GaN, P-Al pair (PN–AlGa) | DFT-HSE06 | association energy for (Al(Ga)–P(N))• from Al(Ga)× + P(N)• (> 0 is attractive): -0.20 eV | association energy for (Al(Ga)–P(N))× from Al(Ga)× + P(N)× (> 0 is attractive): -0.23 eV
monoclinic HfO2 (space group P21/c), Ti on Hf's site next to interstitial Li | PBE0 | association energy for (Ti(Hf)–Liᵢ)•• from Ti(Hf)• + Liᵢ• (> 0 is attractive): 0.33 eV | association energy for (Ti(Hf)–Liᵢ)• from Ti(Hf)× + Liᵢ• (> 0 is attractive): 0.40 eV | association energy for (Ti(Hf)–Liᵢ)× from Ti(Hf)′ + Liᵢ• (> 0 is attractive): 0.78 eV | association energy for (Ti(Hf)–Liᵢ)′ from Ti(Hf)′′ + Liᵢ• (> 0 is attractive): 1.20 eV
monoclinic ZrO2 (space group P21/c), C on O's site next to interstitial F | DFT-HSE06 (remark: C_O–F_i(+3) can rearrange into a lower defect; C_O–F_i can rearrange into a lower defect; the host may rearrange around C_O(+4); F_i can rearrange into a lower defect) | association energy for (C(O)–Fᵢ)••• from C(O)•••• + Fᵢ′ (> 0 is attractive): 2.42 eV
α-Al₂O₃ (space group #167), Cu-Ga pair (Cuᵢ–Ga(Al)) | PBE0 (remark: the host may rearrange around Ga_Al–Cu_i(-1); the host may rearrange around Cu_i(-1)) | association energy for (Ga(Al)–Cuᵢ)′ from Ga(Al)× + Cuᵢ′ (> 0 is attractive): 1.70 eV
hexagonal BN, vacancy-Al pair (VN–AlB) | DFT-HSE06 | association energy for EF at the VBM (> 0 is attractive): 2.50 eV | association energy for EF at midgap (> 0 is attractive): 2.53 eV | association energy for neutral pair from neutral constituents (> 0 is attractive): 3.10 eV
Si, Se–vacancy pair (VSi–SeSi) | DFT-r2SCAN | association energy for (Se(Si)–V(Si))• from Se(Si)• + V(Si)× (> 0 is attractive): 2.36 eV | association energy for (Se(Si)–V(Si))× from Se(Si)• + V(Si)′ (> 0 is attractive): 2.49 eV | association energy for (Se(Si)–V(Si))′ from Se(Si)× + V(Si)′ (> 0 is attractive): 2.26 eV
hafnon (HfSiO₄), vacancy-Ti pair (VSi–TiHf) | DFT-HSE06 (remark: Ti_Hf–v_Si(0) can rearrange into a lower defect; the host may rearrange around Ti_Hf–v_Si(0); Ti_Hf–v_Si can rearrange into a lower defect; v_Si(0) can rearrange into a lower defect; v_Si can rearrange into a lower defect) | association energy for neutral pair from neutral constituents (> 0 is attractive): 0.51 eV
GaAs, Te-Sn pair (TeAs–SnGa) | DFT-HSE06 | association energy for EF at the VBM (> 0 is attractive): -0.48 eV | association energy for EF at midgap (> 0 is attractive): -0.48 eV | association energy for EF at the CBM (> 0 is attractive): -0.07 eV | association energy for neutral pair from neutral constituents (> 0 is attractive): -0.07 eV